DFT results

## rutile vanadium dioxide
PW91 results
M_tot per f.u.: 1.00 μ_B

## CaIrIn₂ [Cmcm, #63]
r2SCAN results
M_tot per f.u.: 0.00 μ_B

## Hf2FePd [P4/mmm]
r2SCAN results
M_tot per f.u.: 0.00 μ_B

## Be₄BP [I4₁/amd, #141]
r2SCAN+rVV10 results
M_tot per f.u.: 0.00 μ_B